At the r2SCAN+rVV10 level, rhombohedral Ni3C(01-12) grown on orthorhombic GeSe(100) shows a shortest distance across of 2.27 Å and an interface dipole of 0.34 eV. According to r2SCAN+rVV10, tetragonal TaP(001) grown on orthorhombic La4O4Se3(110) has a shortest distance across of 1.88 Å. At the r2SCAN+rVV10 level, fcc Au(111) grown on hexagonal BN(0001) shows a shortest distance across of 3.34 Å and an interface dipole of 0.76 eV. At the r2SCAN+rVV10 level, TiO2(101) [I4_1/amd] grown on cubic Si(111), coincidence cell 2 shows a shortest distance across of 1.69 Å. According to r2SCAN+rVV10, orthorhombic NiGe(001) grown on tetragonal KAlF4(001) has a shortest distance across of 3.11 Å and an interface dipole of 0.774 eV. According to r2SCAN+rVV10, trigonal AlPO4(0001) grown on SiO2(101) [I-42d] has a shortest distance across of 1.64 Å. According to r2SCAN+rVV10, fcc Al(110) grown on rhombohedral NaInS2(10-14) has a shortest distance across of 2.32 Å and an interface dipole of 0.800 eV. According to r2SCAN+rVV10, Pm-3m TaIr3(100) on I41md TaP(001) has a shortest distance across of 2.57 Å. At the r2SCAN+rVV10 level, rhombohedral Bi(0001) grown on rhombohedral LaAlO3(01-12) shows a shortest distance across of 2.33 Å. According to r2SCAN+rVV10, tetragonal TaP(001) grown on tetragonal CdZnTe2(100) [zincblende (110)] has a shortest distance across of 2.82 Å. According to r2SCAN+rVV10, P21/c MoO2(10-1) on R-3m Bi2Te3(0001) has a shortest distance across of 3.28 Å. According to r2SCAN+rVV10, cubic YbHg(100) grown on scheelite CaWO4(001) has a shortest distance across of 2.25 Å and an interface dipole of -0.219 eV. According to r2SCAN+rVV10, cubic SrSe(100) grown on monoclinic B4C(010) has a shortest distance across of 2.12 Å. At the r2SCAN+rVV10 level, orthorhombic BaPd(010) grown on rhombohedral Bi2Te3(0001) shows a shortest distance across of 2.61 Å. According to r2SCAN+rVV10, Fm-3m Pd(100) on F-43m HfPdSn(100) has a shortest distance across of 2.57 Å and an interface dipole of 0.949 eV. At the r2SCAN+rVV10 level, cubic Nb3Sn(110) grown on half-Heusler TaRuSb(110) shows a shortest distance across of 2.55 Å and an interface dipole of -0.40 eV. According to r2SCAN+rVV10, hexagonal Pd2Si(11-21) grown on rhombohedral Ba3As2O8(0001) has a shortest distance across of 1.80 Å and an interface dipole of 3.44 eV. At the r2SCAN+rVV10 level, spinel ZnCr2O4(100) grown on rhombohedral Ba2BiSbO6(01-12), coincidence cell 3 shows a shortest distance across of 1.80 Å. According to r2SCAN+rVV10, I4/m Nb5Te4(110) on Pnma GeSe(100) has a shortest distance across of 2.94 Å and an interface dipole of -0.163 eV. At the r2SCAN+rVV10 level, orthorhombic CaTi2O4(001) grown on orthorhombic InS(010) shows a shortest distance across of 2.69 Å and an interface dipole of -3.00 eV. According to r2SCAN+rVV10, fcc Pt(111) grown on rhombohedral Sb2Te2Se(0001) has a shortest distance across of 2.55 Å and an interface dipole of 1.30 eV. At the r2SCAN+rVV10 level, cubic BaNbO3(100) grown on cubic PbS(100) shows a shortest distance across of 2.59 Å. According to r2SCAN+rVV10, rhombohedral GaF3(01-12) grown on trigonal SiO2(10-10) has a shortest distance across of 1.63 Å. According to r2SCAN+rVV10, Fm-3m LaBi(100) on I-42d ZnGeP2(100) has a shortest distance across of 2.59 Å and an interface dipole of -1.03 eV.